Compound & Symmetry & Functional & Electron self-trapping energy [eV] & Energy of the self-trapped electron level below the conduction band edge [eV] & Energy level below the CBM of an electron self-trapped on Ti [eV] \\
\hline
TiO(SO4)·H2O & P-1 & r²SCAN+rVV10 & 0.72 & 1.67 & 1.67 \\